DFT results

| crystal | symmetry | system | functional | remark | result | observed |
|---|---|---|---|---|---|---|
| Cs₂Cu₃ThF₁₂ | C2, No. 5 | - | r2SCAN+U | - | formation enthalpy -2.85 eV/atom | - |
| rock-salt germanium monotelluride | - | - | r2SCAN | - | formation enthalpy 0.00 eV/atom | GeTe (R3m): formation enthalpy = -7.8 kcal/mol (298 K) |
| Mg₃Nb₂O₈ | C2/m, No. 12 | -4.5% [001] uniaxial strain | HSE06 | - | minimum optical phonon frequency ω_min at the Γ point (imaginary modes negative) 125.9 cm⁻¹ | - |
| Y₂CuGa₃ | Pmm2, No. 25 | - | r2SCAN | - | L* 74; CIE 1976 a* coordinate 6; b* 6; chroma C* 9 | - |
| TlZnAlF6 | Imma | - | r2SCAN + spin-orbit coupling | - | spin-orbit-induced spin splitting in the valence band 0.00 meV; valence-band spin-splitting coefficient α 0.00 eV Å; spin-orbit-induced spin splitting in the conduction band 0.00 meV; conduction-band spin-splitting coefficient α 0.00 eV Å | - |
| PbGe | Cm | - | HSE06 | - | calculated bandgap energy 0.00 eV | - |
| Zr2PtCo3Si2Ge2 | Pmm2 | 1 + 1 superlattice | SCAN | - | mean density of states in a window of roughly ±0.4 eV centred on EF 0.447 states/eV per atom | - |
| KPuVCl₆ | P3̄1c, No. 163 | - | r2SCAN+U+rVV10 | - | average volume per atom 29.1 Å3/atom | - |
| Ni₅Pt₂Cu | I4/mmm, No. 139 | - | r2SCAN | - | density of states at the Fermi energy 1.13 per eV per atom | - |
| Sr2YAlTe5 | Cmc21 | Li on Sr's site, site 4a at 0 0.12 0.36 | r2SCAN+rVV10 with HSE06 band edges | - | zero-phonon line (ZPL) for electron capture at q = 0 1.60 eV; Franck–Condon shift for electron capture at charge 0 0.46 eV; average vibrational quantum for electron capture by a centre of charge 0 22 meV; Huang–Rhys factor (lower bound) for electron capture in the 0 charge state 21.2; classical barrier for nonradiative electron capture in the 0 charge state 0.71 eV; peak photon energy emitted if electron capture by the 0 charge state is radiative 1.14 eV | - |
| AgHgPS4 | Pc | electrons | r2SCAN + spin-orbit coupling | - | maximum PF/τ at room temperature 5.0 ×10¹⁰ W/(m K² s); maximum PF/τ at 600 K 9.3 ×10¹⁰ W/(m K² s); maximum PF/τ at 900 K 13 ×10¹⁰ W/(m K² s) | - |
| TiTaRuAl3 | Amm2 | - | MACE-MPA-0 (machine-learned potential) | without LO-TO splitting | highest optical phonon frequency at Γ 310 cm⁻¹ | - |
| AlGaS₂Te | Pmm2, No. 25 | +3% shear deformation between [100] and [001] | SCAN0 | - | calculated smallest direct gap 4.187 eV | - |
| VRu2 | Immm | - | r2SCAN | - | mean density of states in a window of roughly ±0.2 eV centred on EF 1.293 states/eV per atom; mean Fermi speed 3.489 10⁵ m/s | - |
| Hg₂TlBr | Cmcm, No. 63 | - | r2SCAN+rVV10 | - | occupation n_5d per Hg atom 10; EF-referenced center of mass of the occupied Hg 5d partial DOS -6.96 eV; occupation n_6s per Tl atom 1.9; EF-referenced center of mass of the occupied Tl 6s partial DOS -5.17 eV; occupation n_6p per Tl atom 1.1; occupation n_4p per Br atom 5.4 | - |
| La₂Pd₃Ge₃ | Pmmn, No. 59 | - | r2SCAN | - | La 5d projected DOS at the Fermi level (states/eV per La atom) 0.65; La 4f projected DOS at the Fermi level (states/eV per La atom) 0.086; Pd 4d projected DOS at the Fermi level (states/eV per Pd atom) 0.32; Ge 4s projected DOS at the Fermi level (states/eV per Ge atom) 0.036; Ge 4p projected DOS at the Fermi level (states/eV per Ge atom) 0.49 | - |